Simulation summary

Calculations on Tb on Ca's site in CaSc2S4 [Pnma] with r2SCAN with HSE06 band edges (remark: 4f levels left out) yield a transition level above valence band (+1/0) of 2.24 eV and a transition level below conduction band (+1/0) of 0.02 eV.

With HSE, we obtain for copper-site terbium in monoclinic CuBSeS [Cc, no. 9] (remark: further charges may be stable; 4f levels left out) a transition level above valence band (+2/0) of 1.42 eV and a transition level below conduction band (+2/0) of 0.95 eV.

With DD-RSH-CAM, we obtain for Si on Hf's site in monoclinic HfO2 [P21/c] a transition level above valence band (+3/+2) of 1.14 eV, a transition level below conduction band (+3/+2) of 5.73 eV, a transition level above valence band (+2/0) of 1.98 eV and a transition level below conduction band (+2/0) of 4.89 eV.

With HSE, we obtain for the point defect Sn(In) in cubic Al3As4In [#215] a transition level above valence band (+1/0) of 2.07 eV, a transition level below conduction band (+1/0) of 0.11 eV, a transition level above valence band (0/-1) of 2.18 eV and a transition level below conduction band (0/-1) of 0.00 eV.